Calculated properties

YBe2Al2 [I4/mmm] | r2SCAN meta-GGA | formation energy from the elements: -0.35 eV atom⁻¹
lanthanum metaborate (LaB3O6) [C2] | HSE06 hybrid DFT | formation energy from the elements: -2.85 eV atom⁻¹
ZrOSe [R-3m] | r2SCAN+rVV10 | formation energy from the elements: -2.63 eV atom⁻¹
TlBiO2 [Pmm2] | HSE06 hybrid DFT | formation energy from the elements: -0.86 eV atom⁻¹
Cs2ZrTe3 [Cmcm] | GGA-PBE | formation energy from the elements: -1.07 eV atom⁻¹
YCuSe2 [P21/c] | r2SCAN meta-GGA | formation energy from the elements: -1.42 eV atom⁻¹
Na2ZnTiO4 [C2221] | HSE06 hybrid DFT | formation energy from the elements: -2.27 eV atom⁻¹
SnSi3Te6 [R-3m] | GGA-PBE | formation energy from the elements: -0.06 eV atom⁻¹
tantalum dioxyfluoride (TaO2F) [Pc] | r2SCAN+rVV10 | formation energy from the elements: -3.17 eV atom⁻¹
K4CuO2Br2 [Ibam] | r2SCAN+rVV10 | formation energy from the elements: -1.50 eV atom⁻¹
TlTeO3F3 [R3] | r2SCAN+rVV10 | formation energy from the elements: -1.44 eV atom⁻¹
SrNiSi [P4/nmm] | r2SCAN+rVV10 | formation energy from the elements: -0.51 eV atom⁻¹
LiYIn2 [Fm-3m] | r2SCAN meta-GGA | formation energy from the elements: -0.48 eV atom⁻¹
BaPdTe2 [Cmcm] | r2SCAN+rVV10 | formation energy from the elements: -1.12 eV atom⁻¹
CuHg4Se5 [I-4m2] | r2SCAN+rVV10 | formation energy from the elements: -0.19 eV atom⁻¹
Li3SF [P63/mmc] | r2SCAN meta-GGA | formation energy from the elements: -2.09 eV atom⁻¹
Zr2HfC3 [P-3m1] | PBEsol+SOC (remark: doubtful: it includes the strain energy of another functional's geometry) | formation energy from the elements: -0.96 eV atom⁻¹
Cs2Bi2ZrO6 [R-3] | r2SCAN meta-GGA | formation energy from the elements: -2.00 eV atom⁻¹
ZrTi2N3 [P-3m1] | GGA-PBE (remark: doubtful: it includes the strain energy of another functional's geometry) | formation energy from the elements: -1.77 eV atom⁻¹
ScOs2Si2 [I4/mmm] | r2SCAN meta-GGA | formation energy from the elements: -0.66 eV atom⁻¹
CsI [P-6m2] | GGA-PBE | formation energy from the elements: -1.41 eV atom⁻¹; vs expt.: CsI (CsCl type, Pm-3m): formation enthalpy -347 kJ/mol
NdThOs3Si3 [P4/nmm] | r2SCAN meta-GGA | formation energy from the elements: -0.77 eV atom⁻¹
ordered Cs0.5Rb0.5Sn2 [F-43m] | r2SCAN meta-GGA | formation energy from the elements: -0.13 eV atom⁻¹
yttrium monotelluride (YTe) [P-6m2] | GGA-PBEsol | formation energy from the elements: -1.35 eV atom⁻¹